First-principles data

ZrTiAl2 (P4/mmm) by r2SCAN -> spin polarisation at Fermi level -13 %
MoZn6 (Fm-3m) by r2SCAN -> spin polarisation at Fermi level -72 %